Simulation summary

Ba2HfTiO6 (space group Fm-3m); HSE06; cell volume V 540.4 Å³; number of atoms in the cell 40; volume per atom 13.51 Å³
Mo9Si (space group #2); r2SCAN; cell volume V (20 atoms) 305.6 Å³; volume per atom 15.28 Å³